Calculated properties

r²SCAN predicts that RhCo4Al5 (101) [P4/mmm] (11.2 Å film) has a density of states within about 0.2 eV of the Fermi level of 0.332 states/eV per atom, a spin polarisation near the Fermi level of 27.39 % and a largest spin moment on one atom of 1.806 μB.
LDA gives CuHf [Pm-3m] a density of states within about 0.2 eV of the Fermi level of 1.332 states/eV per atom and a mean Fermi velocity of 2.919 10⁵ m/s.
TASK predicts that ReW2S2Se4 [P3m1] has a density of states within about 0.2 eV of the Fermi level of 0.209 states/eV per atom.
GGA-PBEsol gives TiNbVN3 [Cm] a density of states within about 0.2 eV of the Fermi level of 0.569 states/eV per atom, a shear modulus (Hill average) of 205.6 GPa, a Young's modulus (Hill average) of 507.3 GPa, a Drude plasma energy (mean over directions) of 3.015 eV, a resistivity times mean free path, ρλ (mean over directions) of 14.09 10⁻¹⁶ Ω m² and a Poisson's ratio (Hill average) of 0.234.
LDA gives HfIrPtNi [Pmmm] (on the lattice of TiIrPtNi) a density of states within about 0.2 eV of the Fermi level of 0.712 states/eV per atom, a mean Fermi velocity of 3.246 10⁵ m/s and a largest spin moment on one atom of 0.000 μB.
GAM gives Pt2NiCuAl6 (010) [Cm] (6.2 Å film) (remark: doubtful) a density of states within about 0.2 eV of the Fermi level of 0.421 states/eV per atom.
r²SCAN predicts that TiRuRhMg [F-43m] (on the lattice of TiRuRhIn) has a density of states within about 0.2 eV of the Fermi level of 0.613 states/eV per atom, a mean Fermi velocity of 4.996 10⁵ m/s, a Drude plasma energy (mean over directions) of 5.400 eV and a resistivity times mean free path, ρλ (mean over directions) of 9.207 10⁻¹⁶ Ω m².
LAK gives TiAuNiGa [F-43m] a density of states within about 0.2 eV of the Fermi level of 0.577 states/eV per atom and a mean Fermi velocity of 4.247 10⁵ m/s.
HSE predicts that LuNi4Au [F-43m] has a density of states within about 0.2 eV of the Fermi level of 0.485 states/eV per atom.
rSCAN predicts that Mg3Pt2Sn2 [R-3m] has a density of states within about 0.2 eV of the Fermi level of 0.256 states/eV per atom.
WC gives GaBNSb [P3m1] a density of states within about 0.2 eV of the Fermi level of 0.135 states/eV per atom.
HISS+SOC gives La4PdAg3 [Pmm2] (+1.5% biaxial strain in the (001) plane, other dimensions held) a density of states within about 0.2 eV of the Fermi level of 0.733 states/eV per atom, an energy relative to the unstrained cell of 4.200 meV/atom and a mean in-plane stress, positive in tension of 1.480 GPa.